SrCa₄Rh (Immm) by r2SCAN (remark: elastically unstable) => second-order elastic constant C11 47.9 GPa, second-order elastic constant C12 6.4 GPa, second-order elastic constant C13 9.5 GPa, second-order elastic constant C22 39.6 GPa, second-order elastic constant C23 7.6 GPa, second-order elastic constant C33 20.3 GPa